DFT-r2SCAN gives Sr3Pd3Ga2 (Cmcm) a Ga-site Vzz of 2.75 ×10²¹ V/m², a quadrupole asymmetry parameter for gallium of 0.83, a magnitude of the Ga quadrupole coupling constant of 11.4 MHz and a highest NQR transition frequency for Ga of 6.29 MHz. r²SCAN+U+rVV10 predicts that Fe3IBr7 (P1) has an I-site Vzz of -24.5 ×10²¹ V/m², a quadrupole asymmetry parameter for iodine of 0.19, a magnitude of the I quadrupole coupling constant of 407 MHz and a highest NQR transition frequency for I of 121 MHz. DFT-r2SCAN gives Ti4Mo3Cu (Pmmm) a Cu-site Vzz of 3.13 ×10²¹ V/m², a quadrupole asymmetry parameter for copper of 0.59, a magnitude of the Cu quadrupole coupling constant of 16.6 MHz and a highest NQR transition frequency for Cu of 8.79 MHz. r²SCAN+U predicts that KCo4(PO4)3 (Pnnm) has a K-site Vzz of 2.51 ×10²¹ V/m², a quadrupole asymmetry parameter for potassium of 0.66, a magnitude of the K quadrupole coupling constant of 3.65 MHz and a highest NQR transition frequency for K of 1.95 MHz. DFT-r2SCAN predicts that Hf5CoZn4 (P4/mmm) has a Co-site Vzz of -2.01 ×10²¹ V/m², a quadrupole asymmetry parameter for cobalt of 0.00, a magnitude of the Co quadrupole coupling constant of 20.4 MHz and a highest NQR transition frequency for Co of 4.38 MHz. DFT-r2SCAN gives YTi2Ga2 (I4/mmm) a Ga-site Vzz of -1.76 ×10²¹ V/m², a quadrupole asymmetry parameter for gallium of 0.00, a magnitude of the Ga quadrupole coupling constant of 7.27 MHz and a highest NQR transition frequency for Ga of 3.64 MHz. DFT-r2SCAN gives Mg2Zr7 (P-31m) a Mg-site Vzz of -1.07 ×10²¹ V/m², a quadrupole asymmetry parameter for magnesium of 0.00, a magnitude of the Mg quadrupole coupling constant of 5.14 MHz and a highest NQR transition frequency for Mg of 1.54 MHz. r²SCAN+rVV10 gives C12H18Cl4N4Zn (P-1) a Zn-site Vzz of -1.10 ×10²¹ V/m², a quadrupole asymmetry parameter for zinc of 0.72, a magnitude of the Zn quadrupole coupling constant of 3.23 MHz and a highest NQR transition frequency for Zn of 0.895 MHz. DFT-r2SCAN gives Mg3NbPd12 (P4/mmm) a Nb-site Vzz of -0.33 ×10²¹ V/m², a quadrupole asymmetry parameter for niobium of 0.00, a magnitude of the Nb quadrupole coupling constant of 2.58 MHz and a highest NQR transition frequency for Nb of 0.431 MHz. DFT-r2SCAN predicts that TiFe3Ni12 (P4/mmm) has a Ti-site Vzz of -0.03 ×10²¹ V/m². DFT-r2SCAN predicts that La3YCo8P8 (P4/mmm) has an Y-site Vzz of -2.05 ×10²¹ V/m² and a quadrupole asymmetry parameter for yttrium of 0.00. DFT-r2SCAN gives Zr2Pt2In (P4/mbm) a Zr-site Vzz of 8.62 ×10²¹ V/m², a quadrupole asymmetry parameter for zirconium of 0.44, a magnitude of the Zr quadrupole coupling constant of 36.7 MHz, a highest NQR transition frequency for Zr of 10.6 MHz, an In-site Vzz of 8.06 ×10²¹ V/m² and a quadrupole asymmetry parameter for indium of 0.00. DFT-r2SCAN gives Sc12AgIn3 (P4/mmm) an Ag-site Vzz of 1.85 ×10²¹ V/m² and a quadrupole asymmetry parameter for silver of 0.00. DFT-r2SCAN gives L12 Ni3Ge a Ni-site Vzz of -5.02 ×10²¹ V/m², a quadrupole asymmetry parameter for nickel of 0.00, a magnitude of the Ni quadrupole coupling constant of 19.7 MHz, a highest NQR transition frequency for Ni of 9.83 MHz and a Ge-site Vzz of 0.00 ×10²¹ V/m². DFT-r2SCAN gives Zr5Co2Pt (I4/mcm) a Co-site Vzz of 3.50 ×10²¹ V/m², a quadrupole asymmetry parameter for cobalt of 0.61, a magnitude of the Co quadrupole coupling constant of 35.5 MHz and a highest NQR transition frequency for Co of 7.31 MHz. DFT-r2SCAN gives LaFeTh2N5 (I4/mcm) a La-site Vzz of -6.49 ×10²¹ V/m², a quadrupole asymmetry parameter for lanthanum of 0.20, a magnitude of the La quadrupole coupling constant of 32.3 MHz, a highest NQR transition frequency for La of 6.90 MHz, a Fe-site Vzz of 6.11 ×10²¹ V/m² and a quadrupole asymmetry parameter for iron of 0.28. r²SCAN+rVV10 predicts that Rb2Al2Si3S10 (Fdd2) has a Rb-site Vzz of 1.64 ×10²¹ V/m², a quadrupole asymmetry parameter for rubidium of 0.19, a magnitude of the Rb quadrupole coupling constant of 5.31 MHz, a highest NQR transition frequency for Rb of 2.67 MHz, an Al-site Vzz of 1.08 ×10²¹ V/m² and a quadrupole asymmetry parameter for aluminum of 0.36. DFT-r2SCAN predicts that BaSr4Co2N4 (P4/ncc) has a Ba-site Vzz of 25.6 ×10²¹ V/m², a quadrupole asymmetry parameter for barium of 0.00, a magnitude of the Ba quadrupole coupling constant of 146 MHz, a highest NQR transition frequency for Ba of 73.2 MHz, a Sr-site Vzz of -7.18 ×10²¹ V/m² and a quadrupole asymmetry parameter for strontium of 0.53. r²SCAN+rVV10 gives Cs2AuTaS4 (Fddd) a Cs-site Vzz of 1.45 ×10²¹ V/m², a quadrupole asymmetry parameter for cesium of 0.40, a magnitude of the Cs quadrupole coupling constant of 0.120 MHz, a highest NQR transition frequency for Cs of 0.025 MHz and a Ta-site Vzz of 2.98 ×10²¹ V/m². r²SCAN+rVV10 gives Cu2C4N2H3SCl (P-1) a S-site Vzz of 16.6 ×10²¹ V/m², a quadrupole asymmetry parameter for sulfur of 0.27, a magnitude of the S quadrupole coupling constant of 27.9 MHz, a highest NQR transition frequency for S of 14.1 MHz, a Cl-site Vzz of 4.31 ×10²¹ V/m² and a quadrupole asymmetry parameter for chlorine of 0.26. DFT-r2SCAN predicts that Hf6FeBi2 (P-62m) has a Fe-site Vzz of 3.55 ×10²¹ V/m², a quadrupole asymmetry parameter for iron of 0.26, a Bi-site Vzz of -3.77 ×10²¹ V/m², a quadrupole asymmetry parameter for bismuth of 0.26, a magnitude of the Bi quadrupole coupling constant of 38.4 MHz and a highest NQR transition frequency for Bi of 6.37 MHz. DFT-r2SCAN gives Hf2NbB2 (P4/mbm) a Hf-site Vzz of 9.51 ×10²¹ V/m², a quadrupole asymmetry parameter for hafnium of 0.66, a magnitude of the Hf quadrupole coupling constant of 775 MHz, a highest NQR transition frequency for Hf of 158 MHz, a Nb-site Vzz of 7.97 ×10²¹ V/m² and a quadrupole asymmetry parameter for niobium of 0.00. DFT-r2SCAN predicts that Fr2NaYbF6 (Fm-3m) has a F-site Vzz of 2.32 ×10²¹ V/m² and a quadrupole asymmetry parameter for fluorine of 0.09. DFT-r2SCAN predicts that tungsten diboride (WB2) (Pmmn) has a W-site Vzz of -22.3 ×10²¹ V/m², a quadrupole asymmetry parameter for tungsten of 0.48, a B-site Vzz of -0.56 ×10²¹ V/m², a quadrupole asymmetry parameter for boron of 0.49, a magnitude of the B quadrupole coupling constant of 0.549 MHz and a highest NQR transition frequency for B of 0.285 MHz. DFT-r2SCAN predicts that CaRh2Al2 (P4/mbm) has a Ca-site Vzz of 8.40 ×10²¹ V/m², a quadrupole asymmetry parameter for calcium of 0.00, a magnitude of the Ca quadrupole coupling constant of 8.29 MHz, a highest NQR transition frequency for Ca of 1.78 MHz, a Rh-site Vzz of -9.95 ×10²¹ V/m² and a quadrupole asymmetry parameter for rhodium of 0.80. r²SCAN+rVV10 predicts that C10H8BrN3O2 (P-1) has a Br-site Vzz of 87.6 ×10²¹ V/m², a quadrupole asymmetry parameter for bromine of 0.13, a magnitude of the Br quadrupole coupling constant of 654 MHz and a highest NQR transition frequency for Br of 328 MHz. DFT-r2SCAN gives MnCu6Zn2 (C2/m) a Mn-site Vzz of 0.61 ×10²¹ V/m², a quadrupole asymmetry parameter for manganese of 0.54, a magnitude of the Mn quadrupole coupling constant of 4.88 MHz, a highest NQR transition frequency for Mn of 1.39 MHz, a Zn-site Vzz of 0.41 ×10²¹ V/m² and a quadrupole asymmetry parameter for zinc of 1. DFT-r2SCAN gives Mg2NiSn2 (C2/m) a Ni-site Vzz of -2.16 ×10²¹ V/m², a quadrupole asymmetry parameter for nickel of 0.05, a magnitude of the Ni quadrupole coupling constant of 8.47 MHz and a highest NQR transition frequency for Ni of 4.24 MHz. DFT-r2SCAN predicts that YFeAl (Imma) has an Y-site Vzz of -2.53 ×10²¹ V/m², a quadrupole asymmetry parameter for yttrium of 0.72, a Fe-site Vzz of 3.32 ×10²¹ V/m², a quadrupole asymmetry parameter for iron of 0.82, an Al-site Vzz of 1.41 ×10²¹ V/m² and a quadrupole asymmetry parameter for aluminum of 0.02. DFT-r2SCAN gives MgRh4Zn2Sn (P4/mmm) a Mg-site Vzz of -0.08 ×10²¹ V/m², a quadrupole asymmetry parameter for magnesium of 0.00, a magnitude of the Mg quadrupole coupling constant of 0.393 MHz, a highest NQR transition frequency for Mg of 0.118 MHz, a Rh-site Vzz of 1.63 ×10²¹ V/m² and a quadrupole asymmetry parameter for rhodium of 0.68. DFT-r2SCAN predicts that YAu2Ge (Cmcm) has an Y-site Vzz of -2.20 ×10²¹ V/m², a quadrupole asymmetry parameter for yttrium of 0.01, a Ge-site Vzz of 7.33 ×10²¹ V/m², a quadrupole asymmetry parameter for germanium of 0.72, a magnitude of the Ge quadrupole coupling constant of 34.7 MHz and a highest NQR transition frequency for Ge of 5.54 MHz. DFT-r2SCAN gives Ba8NiAu3 (C222) a Ni-site Vzz of -0.63 ×10²¹ V/m², a quadrupole asymmetry parameter for nickel of 0.04, a magnitude of the Ni quadrupole coupling constant of 2.49 MHz and a highest NQR transition frequency for Ni of 1.24 MHz.